First-principles data

1. La<sub>2</sub>BiO<sub>2</sub> [No. 64]: r2SCAN+rVV10 unit cell volume 940.0 Å³, number of formula units Z 8, volume per atom 23.50 Å³
2. GeIrTe [P21/c]: r2SCAN meta-GGA unit cell volume (Z = 4) 243.1 Å³, volume per atom 20.26 Å³
3. AcGaIrO<sub>6</sub> [No. 149]: r2SCAN meta-GGA unit-cell volume 124.7 Å³, number of formula units Z 1
4. CaCu5-type SrCu<sub>5</sub>: r2SCAN meta-GGA volume of the unit cell (6 atoms) 94.02 Å³, volume per atom 15.67 Å³
5. WCu [R-3m]: GGA-PBEsol cell volume V (hexagonal axes, 6 atoms) 83.59 Å³, volume per atom 13.93 Å³
6. AgHg<sub>3</sub>SbO<sub>6</sub> [No. 167]: SCAN+rVV10 cell volume V (hexagonal axes) 995.5 Å³, number of atoms in the cell 66
7. YRh<sub>2</sub> [No. 194]: r2SCAN meta-GGA cell volume V 211.2 Å³, number of formula units Z 4
8. MnSi [No. 221]: DFT-LDA unit cell volume (2 atoms) 20.86 Å³
9. TiSi<sub>4</sub>C<sub>5</sub> [No. 82]: r2SCAN meta-GGA unit cell volume (20 atoms) 217.6 Å³, volume per atom 10.88 Å³
10. CdZnTe<sub>2</sub> [No. 160]: MACE-MPA-0 (machine-learned potential) volume of the unit cell (hexagonal axes) 398.8 Å³, number of formula units Z 3
11. Pb<sub>3</sub>CdS<sub>2</sub>Se<sub>2</sub> [No. 166]: r2SCAN+rVV10 unit cell volume (hexagonal axes) 619.6 Å³, number of formula units Z 3
12. Zr<sub>3</sub>AuAl<sub>3</sub>Si<sub>2</sub> [No. 189]: vdW-DF3-opt1 unit cell volume 155.9 Å³, number of atoms in the cell 9
13. CsRbTlCl5 [Imm2]: HSE06 hybrid DFT cell volume 597.8 Å³, number of formula units Z 2
14. Rb2Te [P4/nmm]: GGA-PBEsol cell volume (6 atoms) 274.5 Å³
15. Sn<sub>7</sub>Ge [No. 215]: DFT-LDA conventional cell volume 261.4 Å³, number of atoms in the cell 8, volume per atom 32.68 Å³
16. Ga2Al2As3Sb [C2]: rev-vdW-DF2 unit cell volume 402.8 Å³, number of formula units Z 2
17. BaAgCuAs2 [P4/nmm]: HSE03 volume of the unit cell (10 atoms) 215.9 Å³
18. TlSrSeCl [No. 160]: r2SCAN+rVV10 volume of the conventional unit cell (hexagonal axes, Z = 3) 384.5 Å³
19. Ca2TiO(PO4)2 [Cc]: r2SCAN meta-GGA unit-cell volume (Z = 4) 639.0 Å³
20. CoNi<sub>2</sub>Zn [No. 99]: HSE06 hybrid DFT (remark: doubtful) conventional cell volume (Z = 1) 48.71 Å³
21. CoPt<sub>7</sub> [No. 225]: r2SCAN meta-GGA cell volume V (32 atoms) 479.0 Å³
22. K<sub>2</sub>SBr<sub>3</sub>I<sub>3</sub> [No. 160]: SevenNet-l3i5+D3(BJ) (machine-learned potential) unit-cell volume (hexagonal axes, Z = 3) 910.8 Å³
23. Zr<sub>4</sub>CO [No. 30]: r2SCAN meta-GGA volume of the conventional unit cell 197.4 Å³, number of atoms in the cell 12, volume per atom 16.45 Å³
24. α-NbPd<sub>3</sub>: r2SCAN+SOC unit cell volume (8 atoms) 122.1 Å³